{"formula": "PtPd2Cd", "sg": "P4/mmm", "xc": "r²SCAN", "cell volume V [Å³]": 64.04, "number of atoms in the cell": 4}